DFT results

monoclinic CoCuNi4Al8 (space group P2/m, no. 10)
functional: DFT (PBEsol)
volume of the conventional unit cell (14 atoms): 182.3 Å³

tetragonal SrLa2AlO (space group P4/mmm, no. 123)
functional: DFT (PBEsol)
volume of the conventional unit cell: 125.2 Å³
number of atoms in the cell: 5

In3GaAs2Sb2 (space group Amm2)
functional: DFT (r2SCAN)
volume of the conventional unit cell: 484.6 Å³
number of atoms in the cell: 16

La2GeMoO8 (space group I-4)
functional: DFT (r2SCAN)
volume of the conventional unit cell (Z = 2): 327.6 Å³

orthorhombic Ni5ZrO4(BO3)2 (space group Pmc21, no. 26)
functional: r2SCAN+U
volume of the conventional unit cell: 356.8 Å³
number of formula units Z: 2

Na2TlNbO4 (space group I-42m)
functional: DFT (LDA)
volume of the conventional unit cell (16 atoms): 248.5 Å³

InAsSSe3 (space group P1)
functional: DFT (r2SCAN)
volume of the conventional unit cell: 174.4 Å³
number of atoms in the cell: 6

orthorhombic CsCu2I3 (space group Cmcm, no. 63)
functional: r2SCAN+SOC
volume of the conventional unit cell (Z = 4): 858.9 Å³
volume per atom: 35.79 Å³

orthorhombic La2In (space group Pnma, no. 62)
functional: DFT (r2SCAN)
volume of the conventional unit cell: 399.1 Å³
number of formula units Z: 4
volume per atom: 33.26 Å³

monoclinic Pd8AgSe2 (space group Cm, no. 8)
functional: DFT (r2SCAN)
volume of the conventional unit cell: 354.2 Å³
number of formula units Z: 2
volume per atom: 16.10 Å³

monoclinic PbPdBr5 (space group C2/c, no. 15)
functional: r2SCAN+rVV10
volume of the conventional unit cell (Z = 4): 854.0 Å³
volume per atom: 30.50 Å³

orthorhombic La4InSn3 (space group Pmm2, no. 25)
functional: DFT (r2SCAN)
volume of the conventional unit cell (Z = 1): 259.8 Å³

cubic Sc6Ag2CO (space group Fm-3m, no. 225)
functional: DFT (r2SCAN)
volume of the conventional unit cell: 707.2 Å³
number of formula units Z: 4
volume per atom: 17.68 Å³

monoclinic MgVAs2O7 (space group P21/c, no. 14)
functional: r2SCAN+U
volume of the conventional unit cell (Z = 4): 561.0 Å³

KO3Cl (space group Pnma)
functional: DFT (LDA)
volume of the conventional unit cell (20 atoms): 311.6 Å³

orthorhombic ordered Hf0.5Ti0.5Si (space group Pmc21, no. 26)
functional: DFT (LDA)
volume of the conventional unit cell (16 atoms): 245.5 Å³
volume per atom: 15.34 Å³